formula  method  remark  result
tetragonal SrHCl(001) covered by cubic VN(100)  r2SCAN+rVV10  this method failed a lab check: work of separation  work of separation 0.426 J/m²
orthorhombic Mo2C(111) covered by tetragonal Nb3B2(100)  r2SCAN+rVV10  -  work of separation 4.56 J/m²; minimum atom–atom distance between film and substrate 2.08 angstrom; contact potential -0.02 eV
Tl(0001) on an Y2Si2O7(111) substrate  r2SCAN+rVV10  this method failed a lab check: a work of adhesion's change between two substrates  work of separation 0.48 J/m²; work of adhesion (capped at twice the metal surface energy) 0.48 J/m²; wetting angle 89 deg
cubic K2PdCl6(100) covered by orthorhombic BiF3(010)  r2SCAN+rVV10  -  work of separation 0.206 J/m²; minimum atom–atom distance between film and substrate 2.75 angstrom; interface dipole potential 0.452 eV